DFT results

Calculations on Sr2AgGe (Amm2) with r²SCAN+rVV10 yield a K0 of 36 GPa.
Calculations on A15 IrV3 with r²SCAN yield a K0 of 257 GPa.
With r²SCAN, we obtain for AlGaAg2O4 (I-4, No. 82) a K0 of 120 GPa.
Calculations on Ac2MgO4 (I4/mmm, No. 139) with N12 yield a K0 of 142 GPa.
Calculations on RhZr3Sc3Te2 (P-62m, No. 189) with r²SCAN yield a K0 of 96 GPa.
Calculations on AlBe2NaO4 (R-3m, No. 166) with r²SCAN yield a K0 of 178 GPa.
With PET-MAD-S 1.6 (machine-learned potential), we obtain for AlZr4SiN2 (P-6m2, No. 187) a K0 of 141 GPa.
Calculations on zirconium diphosphide (P4/nmm, No. 129) with r²SCAN yield a K0 of 132 GPa.